Simulation summary

Sc12IrIn3 (P4/mmm) by DFT-r2SCAN → electrons outside the atoms per formula unit 0.60
Ca4UN4 (C2/m) by DFT-r2SCAN → electrons outside the atoms per formula unit 0.52
Sc$_{12}$HfIn$_3$ (P4/mmm) by DFT-r2SCAN → electrons outside the atoms per formula unit 0.57
Hf$_{15}$Zr (P$\bar{6}$m2) by DFT-r2SCAN → electrons outside the atoms per formula unit 0.05
La$_{12}$Co$_6$Sn (Im$\bar{3}$) by DFT-r2SCAN → electrons outside the atoms per formula unit 0.61
Ba$_8$Pd$_3$As (R$\bar{3}$m) by r2SCAN+rVV10 → electrons outside the atoms per formula unit 0.09